Computed values

| compound | symmetry | theory | elastic constant C12 [GPa] | elastic constant C13 [GPa] | elastic constant C33 [GPa] | elastic constant C44 [GPa] | largest spin moment on one atom [μB] | Poisson's ratio (Hill average) |
|---|---|---|---|---|---|---|---|---|
| tetragonal Fe2 Mo1 Rh1 | I4/mmm | PBEsol | 121.5 | 75.62 | 182.3 | 191.3 | 0.640 | 0.136 |